First-principles data

## Ba3InGaGe2 in Imm2
HSE06 results
calculated E_g: 0.00 eV

## PbCuEr in P63mc, no. 186
r2SCAN results
lightness in the CIE L*a*b* color space: 80
CIELAB red-green coordinate a*: -1
colour coordinate b*: 7
C* value in CIELAB color space: 7